First-principles data

[r²SCAN+U+rVV10] Cs2BaMnBr6 (#225): electron effective mass m* = 3.10 m₀
[r²SCAN+rVV10] LiHgBr3 (#36): electron effective mass m* = 0.47 m₀
[DFT-HSE06] KAg2PSe4 (#121): electron effective mass m* = 0.19 m₀
[r²SCAN+rVV10] CrSbS3 (P21/m): electron effective mass m* = 0.76 m₀
[r²SCAN+rVV10] Sr2ErPaBi4 (P2/m): electron effective mass m* = 3.00 m₀
[TASK] macedonite (PbTiO3), +2.25% shear strain between [110] and [001] (remark: doubtful: the result may have an error that comes from the set-up or the analysis): electron effective mass m* = 1.12 m₀
[r²SCAN+rVV10] Pb3Po2I2 (#12): electron effective mass m* = 0.23 m₀
[MVS] HfO2 (#205), on the lattice of PtO2: electron effective mass m* = 0.59 m₀
[MS2] gittinsite (CaZrSi2O7) (remark: doubtful): electron effective mass m* = 2.37 m₀
[r²SCAN+rVV10] IrSe2F (#160): electron effective mass m* = 1.50 m₀
[r²SCAN+rVV10] C17H15ClO5 (#2): electron effective mass m* = 5.30 m₀
[DFT-PBEsol] LaSbO4 (C2/c): electron effective mass m* = 0.44 m₀